Simulation summary

Q: What does PBE give for Zr3Ir in I-42m?
A: The net moment per formula unit is 0.00 μB.

Task: estimate the r2SCAN+rVV10 result for BaMgAlI₇ in P1.
Answer: magnetic moment 0.00 μB/formula unit

Task: estimate the r2SCAN+rVV10 result for Ag₂CdSnTe₂Se₂ in Fmm2.
Answer: total magnetic moment 0.00 μB per formula unit

Q: What does r2SCAN give for Sr₂CoO₂Cl₂ in I4/mmm?
A: The magnetic moment is 0.00 μB/formula unit.

Task: estimate the r2SCAN+rVV10 result for Na₃Sr₃Bi₂P in P6̄2m.
Answer: net magnetic moment 0.00 μB/formula unit

Q: What does r2SCAN give for CsMoO3(OH) in P21/c?
A: The magnetic moment is 0.00 μB per formula unit.

Q: What does r2SCAN give for Ni₂Be₄P in P4/mmm?
A: The magnetic moment is 0.00 μB per formula unit.

Task: estimate the r2SCAN result for Sc₅Ge₂ in Pmc2₁.
Answer: net magnetic moment 0.00 μB/formula unit